Calculated properties

DFT-HSE06 gives H_i in Zn2VN3 (Cmc21, #36) a charge-state transition level (0/+1) referenced to the VBM of 2.18 eV and a charge-state transition level (0/+1) under the CBM of 0.17 eV.